MAX-phase CGeTi2
functional: DFT (r2SCAN)
volume: 13 Å³/atom

Na2Pt (P6/mmm)
functional: DFT-PBEsol
resistivity at 300 K: 8 μΩ cm